DFT-HSE06 predicts that the Ag$_2$GeO$_3$(100) surface [Cmc2$_1$, no. 36] (4.8 Å film) has a surface electron affinity of 3.8 eV.
DFT-r2SCAN gives MgMoO4·H2O [P-1] a bulk modulus of 54 GPa.
PET-OMat-S (machine-learned potential) predicts that Nb$_3$Mn$_2$Ag [P4/mmm, no. 123] has a volume of 16 Å³/atom.
DFT-r2SCAN predicts that ordered Hg$_{0.5}$Cd$_{0.5}$S [P3m1, no. 156] has a lattice thermal conductivity along a at 300 K by the Boltzmann equation in r2SCAN of 2.04 W/(m K), a lattice thermal conductivity along b at 300 K by the Boltzmann equation in r2SCAN of 2.04 W/(m K), a lattice thermal conductivity along c at 300 K by the Boltzmann equation in r2SCAN of 1.33 W/(m K), a free path beyond which half of the heat is carried at 300 K by the Boltzmann equation in r2SCAN of 11.6 nm, a mean lattice thermal conductivity with one isotope of each element at 300 K by the Boltzmann equation in r2SCAN of 1.82 W/(m K) and a share of the heat-carrying phonons' scattering that is by four-phonon collisions at 300 K by the Boltzmann equation in r2SCAN of 37.0 %.
DFT-r2SCAN gives the WMo$_2$Al(100) surface [Ama2, no. 40] (terminated by Mo over WMoAl and, on the other side, terminated by WMoAl over Mo) a mean surface energy of 3.06 J/m² and a mean tensile surface stress averaged over directions of 2.7 N/m.
r2SCAN+rVV10 predicts that MgGa$_2$GeN$_4$ [I-42m, no. 121] has a volume of 11 Å³/atom.
DFT-r2SCAN gives SrNi$_2$Al$_3$ [Cmcm, no. 63] a mean interband ε2 from 800 to 2500 nm of 33.
DFT-HSE06 predicts that HfWO$_4$ [Cmmm, no. 65] has a calculated least direct gap of 1.09 eV.